Calculated properties

compound  symmetry  case  theory  result
calcium metagermanate perovskite  Pnma  F(i)  r²SCAN, against HSE06's band edges  donor level below the CBM 1.25 eV; acceptor energy level E_A measured from the top of the valence band 2.63 eV; ionization energy of the deepest defect level, measured from the nearer band edge 1.25 eV
cubic YSc3O6  Ia-3  Mn substitutional on Y  r²SCAN, against HSE06's band edges  donor level below the CBM 2.82 eV; acceptor energy level E_A measured from the top of the valence band 3.15 eV; ionization energy of the deepest defect level, measured from the nearer band edge 2.59 eV
monoclinic zirconium(IV) oxide  P2_1/c  Sc(Zr)  r²SCAN, against HSE06's band edges  donor level below the CBM 4.33 eV; ionization energy of the deepest defect level, measured from the nearer band edge 0.88 eV; acceptor energy level E_A measured from the top of the valence band 0.88 eV
Sb16Se21S3  P-1  Fe(i)  r²SCAN+rVV10, against HSE06's band edges  donor level below the CBM 0.37 eV; acceptor energy level E_A measured from the top of the valence band 1.20 eV; ionization energy of the deepest defect level, measured from the nearer band edge 0.51 eV